Calculations on Tl4CdHgSi2S8 (P-42m) with DFT-LDA (remark: doubtful: it includes the strain energy of another functional's geometry) yield a ΔHf of -0.54 eV atom⁻¹. Calculations on Rb2CuF5 (P4/mmm) with DFT (r2SCAN) yield an effective electron mass in the c direction of 1.0 m0. Calculations on W3Mn3C (Fd-3m) with DFT (r2SCAN) yield a spin contribution to the total magnetic moment with SOC of 3.04 μB per formula unit. With DFT (r2SCAN), we obtain for NiAs-type TiAs an in-plane ρλ product of 18.00 10⁻¹⁶ Ω m² and a (ρλ)_c of 9.088 10⁻¹⁶ Ω m². With DFT (r2SCAN), we obtain for CaMgNi2Ge2 (P-3m1) a size of the Mg NMR quadrupolar coupling CQ of 7.00 MHz, a position of the highest-frequency peak in the magnesium NQR spectrum of 2.10 MHz, a Vzz at the Ni nucleus of 2.04 ×10²¹ V/m², an EFG asymmetry parameter η at the Ni site of 0.00, a size of the Ni NMR quadrupolar coupling CQ of 8.00 MHz and a position of the highest-frequency peak in the nickel NQR spectrum of 4.00 MHz. Calculations on CsW(O2)F5 (Cm) with r2SCAN+rVV10 yield a ΔHf of -2.57 eV atom⁻¹. Calculations on VMoB2 (Pmc2_1) with r2SCAN+SOC yield a volume of 9.7 Å3/atom. With SOGGA, we obtain for a Sn_Mg center (next to 1 Mg, 3 Ru and 12 Zn) in Mg3RuZn8 (P3m1) (on 1 of 9 sublattice sites) a DOS within ~0.4 eV of EF of 0.257 states/eV per atom. With HSE06 with spin–orbit coupling, we obtain for an In0.5625Al0.3125Ga0.125As/InP0.5625As0.4375 heterostructure on a (001) InP substrate a conduction-band edge of the second layer above that of the first layer of -0.183 eV, a valence-band edge of the first layer above that of the second layer of 0.0108 eV, a theoretical bandgap of the first layer of 1.07 eV and a theoretical bandgap of the second layer of 0.896 eV. With CHGNet 0.3.0 (machine-learned potential), we obtain for Cu3V2O8 (P-1) a softest optical mode frequency at q = 0 (negative if unstable) of 70.79 cm-1. Calculations on Ag2CdPbTe4 (Fmm2) with hybrid DFT (HSE06) yield a theoretical band gap Eg of 0.00 eV. With DFT (r2SCAN), we obtain for La2(SeO4)3 (C2/c) a mean Bader charge on lanthanum atoms of 2.35 e, a mean Bader charge on selenium atoms of 3.02 e and a mean Bader charge on oxygen atoms of -1.15 e. Calculations on Y3Mg3RhCuGa (P-6) with DFT (r2SCAN) yield a hyperbolic bandwidth of 0.00 eV and a mean ε2 over 800–2500 nm (interband only, no Drude term) of 41. With DFT (r2SCAN), we obtain for TlPaOS2 (P4/mmm) a VB1–VB2 splitting of 0.27 eV. With DFT (PBEsol), we obtain for Hf2MnRh (P4/mmm) (+1.6% uniaxial strain along [110]) (remark: without LO-TO splitting) a highest optical phonon frequency at Γ of 238 cm-1. With r2SCAN+rVV10, we obtain for a-Al2O3–HfO2–La2O3–Y2O3 (22.7 mol% Al2O3, 43.8 mol% HfO2, 21.1 mol% La2O3, 12.5 mol% Y2O3) (remark: a learned potential made the glass) a ρ of 6.317 g/cm3, a modulus of elasticity of 113.332 GPa, an average cation coordination number of 5.978, a bond length averaged over all bonds of 2.196 angstrom and a formation energy of -3.636 eV atom⁻¹. With DFT (r2SCAN), we obtain for Aurivillius-phase SrBi2Ta2O9 (Cmc2_1) an ion-clamped dielectric constant of 5.18, an ionic part of the relative permittivity of 70.3, a refractive index of 2.28, an optical birefringence of 0.040, a below-gap reflectance of 0.152 and an αel of 27.0 Å³ per formula unit. As measured, it has an electronic permittivity of 5.3. As measured, SrBi2Ta2O9 (Cmc21) has a refractive index of 2.25 (film, at 1064 nm). Calculations on Ta2NbCo9 (R-3m) with DFT (r2SCAN) yield an unscreened plasma frequency of 2.80 eV, a Fermi velocity vF (rms) of 2.20 ×10⁵ m/s, a ρλ of 18.0 ×10⁻¹⁶ Ω m², an ωp,min of 2.58 eV, a Drude plasma energy (maximum over directions) of 2.91 eV and a resistivity scaling figure of merit ρλ for the best axis of 17.0 ×10⁻¹⁶ Ω m². Calculations on BaCoRhGe2 (I-4m2) with optPBE-vdW yield a DOS within ~0.2 eV of EF of 0.330 states/eV per atom. Calculations on LaN2 (Fm-3m) with HSEsol yield a volume of 15.8 Å3/atom. With DFT (r2SCAN), we obtain for Ba2In6Ge3 (P-62m) a ΔHf of -0.31 eV atom⁻¹. With HSE06+BSE, we obtain for w-BN (P63mc) (+0.5% biaxial strain in the (11-20) plane) an Eb (lowest direct exciton) of 0.568 eV, an optical gap (lowest bright exciton) of 9.413 eV and a refractive index at λ = 589 nm from the Bethe–Salpeter equation of 2.196. Measurements on unstrained BN (cubic (zincblende), F-43m) find a refractive index of 2.117 (at 589 nm, 300 K). Measurements on unstrained BN (hexagonal, P63/mmc) find an exciton binding energy of 130 meV. With r2SCAN+rVV10, we obtain for a-Te52Ge48 (remark: a learned potential made the glass; this method failed its lab check; its conductivities tend to be low) a κAF(300 K) of 0.177 W m-1 K-1 and a coefficient of thermal diffusivity at room temperature of 0.133 mm²/s. With DFT (r2SCAN), we obtain for CaScAgAu (P4mm) a L* (CIELAB colour) of 76, an a* (CIELAB colour) of 5, a colour coordinate b* of 13 and a colour coordinate C* (CIELAB) of 14. With r2SCAN+rVV10, we obtain for Ba2RuIrGe2 (P-4m2) a total DOS at the Fermi energy calculated with SOC of 0.54 per eV per atom. Calculations on Cu2CrS4 (I-42m) with HSE06 with spin–orbit coupling yield an undoped thermopower at 600 K with ∇T along a of 664 μV K⁻¹, an undoped thermopower at 900 K with ∇T along a of 491 μV K⁻¹, an undoped thermopower at 600 K with ∇T along c of -630 μV K⁻¹ and an undoped thermopower at 900 K with ∇T along c of -134 μV K⁻¹. Calculations on KLiPdF6 (P312) with DFT (r2SCAN) yield a me* in the ab plane of 18 m0 and an effective electron mass in the c direction of 23 m0. Calculations on Nb6AlBi (Pm-3) (keeping the Nb6InBi lattice) with vdW-DF3-opt1 yield a DOS within ~0.2 eV of EF of 1.344 states/eV per atom. With DFT (r2SCAN), we obtain for Cu5Zn3 (Cmmm) an unscreened plasma frequency of 9.03 eV, a Fermi velocity vF (rms) of 11.8 ×10⁵ m/s, a ρλ of 7.32 ×10⁻¹⁶ Ω m², an ωp,min of 8.92 eV, a Drude plasma energy (maximum over directions) of 9.25 eV and a resistivity scaling figure of merit ρλ for the best axis of 7.00 ×10⁻¹⁶ Ω m². With r2SCAN+U, we obtain for BaMo(PO4)2 (P-3) a compression modulus of 54 GPa. With DFT (r2SCAN), we obtain for Sc8Si3AsTe4 (R-3m) a total DOS at the Fermi energy calculated with SOC of 0.22 per eV per atom. Calculations on FeB-type YNi (Pnma) (using the r²SCAN-relaxed structure) with RPA yield a ΔHf of -0.44 eV atom⁻¹.